DFT results

r²SCAN run on Ir₂Al₂Si (P3̄m1), Ir-193 Moessbauer spectrometry finished: iridium isomer shift referenced to metallic iridium = 0.41 mm/s
r²SCAN run on Y2Ag2SeS3 (Cm) finished: largest component of the Pockels tensor = 2.24 pm/V, maximum n³r = 40.8 pm/V, maximum n³r/ε with ε along the applied field = 2.45 pm/V